| Crystal | Symmetry | Functional | Net magnetic moment [μB/formula unit] |
|---|---|---|---|
| Rh2RuTeS | P4mm | r²SCAN | 0.00 |
| CO2 | P4_2/mnm | r²SCAN | 0.00 |
| colquiriite-type LiCaVF6 | - | PBE+U | 2.00 |
| Cr2AlC MAX phase | P63/mmc | AM05 | 0.00 |